At the PBEsol+DMFT level, NbWC₂ (Pmc2₁, orthorhombic) ((4+4) SL) shows an electronic specific-heat coefficient γ of 6.016 mJ/(mol K²).

At the r²SCAN level, CoCuGe (P4/nmm, tetragonal) shows a formation energy relative to the convex hull of 109 meV atom⁻¹, a cohesive energy of the solid of 4.13 eV per atom, an electronic density of states at the Fermi level N(EF) of 0.31 per eV per atom, a Sommerfeld parameter γ from the bare DOS at EF of 2.19 mJ/(mol K²) and a ρ_calc of 8.41 g/cm3.

At the r²SCAN level, dehydrated dioptase (copper(II) metasilicate) (CuSiO3) shows a lattice vibrational entropy at 50 K of 5.0 J/(mol K), a lattice vibrational entropy at 100 K of 19.5 J/(mol K), a lattice vibrational entropy at 200 K of 51.5 J/(mol K), a lattice vibrational entropy at 298 K of 80.5 J/(mol K), a lattice vibrational entropy at 600 K of 148.0 J/(mol K) and a lattice vibrational entropy at 1000 K of 206.5 J/(mol K).

At the PBEsol+DMFT level, RuCoCuAl (P4mm, tetragonal) ([001], [110] shear strain component = +4.5%) shows an electronic specific-heat coefficient γ of 19.092 mJ/(mol K²).